Calculated properties

We ran DFT (r2SCAN) on CoBO3 in Pbca and found that its volume of the conventional unit cell is 613.6 Å³ and its number of formula units Z is 16.
When OsSn in P213 is calculated with DFT (r2SCAN), the volume of the conventional unit cell is 139.2 Å³ and the number of formula units Z is 4.
We ran DFT (r2SCAN) on BaScLiSSe2 in Cmcm and found that its volume of the conventional unit cell is 564.5 Å³, its number of formula units Z is 4 and its volume per atom is 23.52 Å³.
When LiNbO3-type magnesium metasilicate is calculated with PET-OMat-S (machine-learned potential), the volume of the conventional unit cell (hexagonal axes) is 259.0 Å³, the number of formula units Z is 6 and the volume per atom is 8.634 Å³.
We ran vdW-DF-cx on chalcopyrite CdGeP2 in I-42d and found that its volume of the conventional unit cell is 356.5 Å³ and its number of atoms in the cell is 16.
We ran PET-OMat-S (machine-learned potential) on Sr2SnBi2 in Cmc21 and found that its volume of the conventional unit cell is 749.9 Å³ and its number of formula units Z is 4.
When Cd2HgSe3 in I-4m2 is calculated with DFT (PBE), the volume of the conventional unit cell (12 atoms) is 355.1 Å³.
When ferroelectric strontium bismuth tantalate is calculated with r2SCAN+rVV10, the volume of the conventional unit cell is 761.6 Å³ and the number of atoms in the cell is 56.
We ran DFT (PBEsol) on InGaSbP in Cm and found that its volume of the conventional unit cell (24 atoms) is 640.4 Å³.
We ran r2SCAN+U on Mg3Mn2O6 in C2/m and found that its volume of the conventional unit cell (Z = 2) is 227.7 Å³.
We ran DFT (r2SCAN) on silver orthosilicate (Ag4SiO4) in P42/n and found that its volume of the conventional unit cell (18 atoms) is 261.7 Å³.
When AgSbI4 in P3m1 is calculated with PBE+D3(BJ), the volume of the conventional unit cell is 200.9 Å³ and the number of formula units Z is 1.